Mg6ZnIn12 (R-3) was studied in DFT (r2SCAN), where its volume of the unit cell (hexagonal axes, 57 atoms) equals 1365 Å³ and its volume per atom equals 23.94 Å³.

Within DFT (PBEsol), Ga5N2As3 (R3m) is found to have a volume of the unit cell (hexagonal axes, Z = 3) of 535.6 Å³.